With DFT-r2SCAN, we obtain for tetragonal Zr2CoRu (P4/mmm) a reflectance at a wavelength of 450 nm of 52 %, a reflectance at a wavelength of 550 nm of 49 %, a reflectance at a wavelength of 633 nm of 49 % and a reflectance at a wavelength of 650 nm of 49 %.

Calculations on orthorhombic ErIrSi(100) (Pnma) (Ir termination above Si) with DFT-r2SCAN yield a WF of 5.08 eV.

With r²SCAN+D3(BJ), we obtain for orthorhombic ErSBr (Pmmn) a formation enthalpy of -2.39 eV atom⁻¹.

Calculations on monoclinic Ca3Fe6Sn2O16 (Pm) with r²SCAN+U yield a valence-band effective DOS at room temperature of 1.7e+20 per cm³, a splitting between the top valence band and the next same-spin band of 0.23 eV and an energy separation between the spin-up and spin-down valence-band maxima of 0.41 eV.

With r²SCAN shifted to the HSE06 gap, we obtain for Na2ScTiS4 (P2/m) a 589 nm index of refraction with vibration direction nearly normal to (001) of 2.11, a refractive index at 589 nm for light polarized at 4° to a of 2.76 and a refractive index along the b axis at 589 nm of 4.34.

Calculations on tetragonal Tl2TeO4 (I4/mmm) with RPA@r²SCAN (remark: doubtful: it includes the strain energy of another functional's geometry) yield a formation enthalpy of -0.97 eV atom⁻¹.

With DFT-r2SCAN, we obtain for wurtzite zinc sulfide (P63mc) a B/G ratio of 2.22, a longitudinal wave speed cL of 5.51 km s⁻¹, a transverse acoustic velocity of 2.92 km s⁻¹, an average sound velocity of 3.27 km s⁻¹, a Debye temperature TD of 361 K and a minimum lattice thermal conductivity of 0.87 W/mK. Experiment gives ZnS (phase not stated) a Debye temperature of 336 K. Experiment gives ZnS (sphalerite, F-43m) a transverse speed of sound of 2.56 km/s. Experiment gives ZnS (β, F-43m) a longitudinal speed of sound of 5.51 km/s.

With r²SCAN+U, we obtain for trigonal Mg2MnF6 (P-31m) a phonon contribution to the Helmholtz free energy (T = 50 K) of 56 meV atom⁻¹, a phonon contribution to the Helmholtz free energy (T = 100 K) of 55 meV atom⁻¹, a phonon contribution to the Helmholtz free energy (T = 200 K) of 46 meV atom⁻¹, a phonon contribution to the Helmholtz free energy (T = 298 K) of 28 meV atom⁻¹, a phonon contribution to the Helmholtz free energy (T = 600 K) of -63 meV atom⁻¹ and a phonon contribution to the Helmholtz free energy (T = 1000 K) of -241 meV atom⁻¹.